{"compound": "orthorhombic RuB₂(001) grown on monoclinic ZrO₂(110)", "method": "r²SCAN+rVV10", "remark": "this method failed a lab check: work of separation", "separation work [J m⁻²]": 2.05}
{"compound": "RbKCo₂Cl₈", "space_group": "No. 2", "method": "r²SCAN+U+rVV10", "net magnetization [μB per atom]": 0.0}
{"compound": "Ba₂Sb₂Te₅", "space_group": "No. 19", "method": "HSEsol", "calculated bandgap [eV]": 1.0}
{"compound": "Y₃Ni₂Al₉", "space_group": "No. 71", "method": "DFT (r2SCAN)", "absorption cross section per particle volume (C_abs/V) for a small sphere immersed in water, 400 to 700 nm [μm²/μm³]": 13, "absorption cross section per particle volume (C_abs/V) for a small sphere immersed in water, 700 to 1350 nm [μm²/μm³]": 4.7}
{"compound": "HfPdAg", "space_group": "No. 12", "method": "DFT (r2SCAN)", "magnitude of CQ(Pd) [MHz]": 108, "highest pure quadrupole resonance frequency of palladium [MHz]": 32.3, "Vzz at the Ag nucleus [×10²¹ V/m²]": -4.36, "Ag quadrupolar asymmetry parameter ηQ": 0.19}
{"compound": "BaCoP2O7", "space_group": "P-1", "system": "at 300 K", "method": "r²SCAN+U", "phonon thermal conductivity along the a axis [W/m-K]": 2.7, "lattice thermal conductivity along the b axis [W/m-K]": 1.2, "c-axis lattice thermal conductivity [W/m-K]": 1.8}
{"compound": "CdSiN₂", "space_group": "No. 166", "method": "DFT (PBEsol)", "V/N [Å³ per atom]": 15}
{"compound": "InGa₅Sb₃As₃", "space_group": "No. 25", "method": "DFT (r2SCAN)", "Debye temperature from elastic constants [K]": 279.7}
{"compound": "RbHgRhCl₆", "space_group": "No. 149", "method": "r²SCAN+rVV10", "V/N [Å³ per atom]": 29}
{"compound": "YCoNi₄", "space_group": "No. 216", "method": "DFT (r2SCAN)", "bulk modulus B [GPa]": 154}
{"compound": "CaMn₂O₄ marokite", "method": "rVV10", "spin magnetic moment μS on the manganese atom [μ_B]": 3.01, "measured": "ordered moment = 3.6 μB (orthorhombic, for Mn, 4.2 K)"}
{"compound": "C₁₅H₁₃NO₇S", "space_group": "No. 2", "method": "r²SCAN+rVV10", "Vzz at the N nucleus [×10²¹ V/m²]": -1.92, "N quadrupolar asymmetry parameter ηQ": 0.28, "magnitude of CQ(N) [MHz]": 0.948, "highest pure quadrupole resonance frequency of nitrogen [MHz]": 0.778, "Vzz at the S nucleus [×10²¹ V/m²]": 9.11, "S quadrupolar asymmetry parameter ηQ": 0.23}
{"compound": "pyrite-type MgF₂", "system": "n-type carriers", "method": "HSE06 + SOC", "Seebeck coefficient at 900 K and a carrier concentration of 1e+18 cm⁻³ [uV/K]": -549, "Seebeck coefficient at 900 K and a carrier concentration of 1e+19 cm⁻³ [uV/K]": -352, "Seebeck coefficient at 900 K and a carrier concentration of 1e+20 cm⁻³ [uV/K]": -168}
{"compound": "Sr₃Pd₂Zn₃", "space_group": "No. 63", "method": "DFT (r2SCAN)", "Re(ε) at 633 nm": -6.9, "ε2 at 633 nm": 13}
{"compound": "C₇H₆S₄", "space_group": "No. 14", "method": "r²SCAN+rVV10", "effective electron mass in the b direction [m_0]": 1.8, "effective electron mass in the c direction [m_0]": 2.3}
{"compound": "amorphous Ta-Al-O (cation ratio Ta:Al = 84:16)", "method": "r²SCAN+rVV10", "remark": "a learned potential made the glass", "gravimetric density [g/cm³]": 6.914, "E-modulus [GPa]": 85.285, "average cation CN": 5.372, "average bond length [Å]": 1.930, "per-atom formation energy [eV per atom]": -3.042}